Cs2SiIBr5 (I4mm)
functional: r2SCAN+rVV10
minimum Si–Br interatomic distance: 2.41 Å
minimum Si–I interatomic distance: 2.68 Å
minimum Cs–Br interatomic distance: 3.78 Å

ZrNi4Pd (F-43m)
functional: DFT-r2SCAN
Ni–Ni nearest-neighbor distance: 2.37 Å
minimum Ni–Pd interatomic distance: 2.79 Å
minimum Zr–Ni interatomic distance: 2.79 Å

AgV₂S₄ (No. 12)
functional: DFT-r2SCAN
minimum V–S interatomic distance: 2.34 Å
minimum Ag–S interatomic distance: 2.70 Å

Ba₃Al₂O₅Cl₂ (No. 199)
functional: DFT-r2SCAN
minimum Al–O interatomic distance: 1.73 Å
minimum Ba–O interatomic distance: 2.56 Å
minimum O–Cl interatomic distance: 3.12 Å

D019 Ti3In (P63/mmc)
functional: DFT-r2SCAN
Ti–Ti nearest-neighbor distance: 2.92 Å
minimum Ti–In interatomic distance: 2.94 Å

K₄MgCdSn₂ (No. 187)
functional: DFT-r2SCAN
minimum Cd–Sn interatomic distance: 3.02 Å
minimum Mg–Sn interatomic distance: 3.02 Å
minimum K–Cd interatomic distance: 3.61 Å
minimum K–Mg interatomic distance: 3.63 Å

TlBaUS₄ (No. 107)
functional: r2SCAN+rVV10
minimum U–S interatomic distance: 2.52 Å
minimum Tl–S interatomic distance: 3.00 Å
minimum Ba–S interatomic distance: 3.07 Å

proustite Ag₃AsS₃
functional: DFT-r2SCAN
minimum As–S interatomic distance: 2.28 Å
minimum Ag–S interatomic distance: 2.44 Å

Rb₂NaAsCl₆ (No. 87)
functional: r2SCAN+rVV10
minimum As–Cl interatomic distance: 2.49 Å
minimum Na–Cl interatomic distance: 2.69 Å
minimum Rb–Cl interatomic distance: 3.35 Å

La2Fe5Co12 (R-3m)
functional: DFT-r2SCAN
Fe–Fe nearest-neighbor distance: 2.34 Å
Co–Co nearest-neighbor distance: 2.40 Å
minimum Fe–Co interatomic distance: 2.41 Å
minimum La–Co interatomic distance: 3.07 Å

Cu₃MgV₄O₁₄ (No. 1)
functional: r2SCAN+U
minimum V–O interatomic distance: 1.64 Å
minimum Cu–O interatomic distance: 1.92 Å
minimum Mg–O interatomic distance: 1.99 Å

FeCo (No. 164)
functional: DFT-r2SCAN
minimum Fe–Co interatomic distance: 2.42 Å